DFT results

C$_{4}$Si$_{3}$Sn$_{5}$ (P3m1) was studied in r²SCAN, where its unit cell volume equals 213.8 Å³ and its number of formula units Z equals 1.
Within GGA-PBEsol, NbZnIn2 (P4/mmm) is found to have a unit cell volume of 73.45 Å³, a number of formula units Z of 1 and a volume per atom of 18.36 Å³.
2H delafossite CuO$_{2}$Y was studied in SevenNet-l3i5 (machine-learned potential), where its unit cell volume (Z = 2) equals 125.9 Å³.
Within revTPSS, chromium(II) sulfide (C2/c) is found to have a unit cell volume (8 atoms) of 120.6 Å³.